Calculated properties

r2SCAN meta-GGA gives RbPt2O3 (R-3m) an energy separation between the two highest valence bands of 0.00 eV.

r²SCAN+rVV10 gives C4H10DyN3O12 (P-1) an energy separation between the two highest valence bands of 0.01 eV.

r2SCAN meta-GGA predicts that K7PbBi2B15O30 (R32, no. 155) has an energy separation between the two highest valence bands of 0.19 eV.

r2SCAN meta-GGA gives Rb2CaV2O7 (P2_1/c, no. 14) an energy separation between the two highest valence bands of 0.00 eV.

r2SCAN meta-GGA predicts that CdHfGeO5 (C2/c, no. 15) has an energy separation between the two highest valence bands of 0.00 eV.

r²SCAN+rVV10 predicts that K3NaTl2Br6 (C2/m, no. 12) has an energy separation between the two highest valence bands of 0.00 eV.

r²SCAN+rVV10 predicts that MgZnSe2 (R3m) has an energy separation between the two highest valence bands of 0.00 eV.

r2SCAN meta-GGA predicts that KRaSiO3(OH) (P2_1, no. 4) has an energy separation between the two highest valence bands of 0.00 eV.

r²SCAN+rVV10 predicts that RbLiBeBr4 (P2_1/m, no. 11) has an energy separation between the two highest valence bands of 0.57 eV.

r²SCAN+rVV10 gives RbNaMoS4 (P21/m) an energy separation between the two highest valence bands of 0.02 eV.

r2SCAN meta-GGA predicts that CsInO2 (I-42d, no. 122) has an energy separation between the two highest valence bands of 0.10 eV.

r2SCAN meta-GGA gives HgCdGe2O6 (C2/c, no. 15) an energy separation between the two highest valence bands of 0.00 eV.

r²SCAN+rVV10 predicts that RbHgF (P4/nmm, no. 129) has an energy separation between the two highest valence bands of 1.98 eV.

r2SCAN meta-GGA gives Ag2ZrSeS2 (C2/m, no. 12) an energy separation between the two highest valence bands of 0.06 eV.

r2SCAN meta-GGA predicts that Li9CrN5 (P-1, no. 2) has an energy separation between the two highest valence bands of 0.04 eV.

r²SCAN+rVV10 predicts that K7O2I2Br (I4/mmm, no. 139) has an energy separation between the two highest valence bands of 0.00 eV.

r²SCAN+rVV10 gives Cs2LiGaAs2 (Ibam, no. 72) an energy separation between the two highest valence bands of 0.08 eV.

r2SCAN meta-GGA gives Ba3WO6 (P-1, no. 2) an energy separation between the two highest valence bands of 0.03 eV.

r2SCAN meta-GGA gives La3Al5O12 garnet an energy separation between the two highest valence bands of 0.14 eV.

r2SCAN meta-GGA gives Sr7O(BO3)4 (C2/c) an energy separation between the two highest valence bands of 0.00 eV.

r²SCAN+rVV10 gives Rb3NaTh2S6 (C2/m, no. 12) an energy separation between the two highest valence bands of 0.00 eV.

r2SCAN meta-GGA gives K2PaTaO6 (P4mm, no. 99) an energy separation between the two highest valence bands of 0.16 eV.

r2SCAN meta-GGA predicts that YInWO6 (P4_2nm, no. 102) has an energy separation between the two highest valence bands of 0.17 eV.

r²SCAN+rVV10 predicts that CsRb4KSb2 (P-6m2, no. 187) has an energy separation between the two highest valence bands of 0.28 eV.